First-principles data

PtCu3 (space group Pm-3m) by GGA-PBE => cell volume (4 atoms) 51.85 Å³
barium strontium manganese oxide Ba2SrMn2O8 (space group R-3m) by r²SCAN => unit cell volume (hexagonal axes) 587.6 Å³, number of formula units Z 3, volume per atom 15.07 Å³
MnP-type ZrTe (space group Pnma) by r2SCAN+rVV10 => unit cell volume (8 atoms) 195.8 Å³
cuprostibite (Cu2Sb) by BLYP => unit cell volume 108.2 Å³, number of atoms in the cell 6
iron silicide Fe3Si (space group Fm-3m) by r2SCANh => volume of the conventional unit cell (16 atoms) 180.5 Å³, volume per atom 11.28 Å³
intermetallic Ca6Cu2Au (space group P-31m) by GGA-PBEsol => cell volume (Z = 1) 285.4 Å³
intermetallic ScTiMn4 (space group F-43m) by PET-OMat-S (machine-learned potential) => unit-cell volume (Z = 4) 318.0 Å³
K2HAsO4·6H2O (space group Cc) by r²SCAN => cell volume V (Z = 4) 1082 Å³, volume per atom 10.40 Å³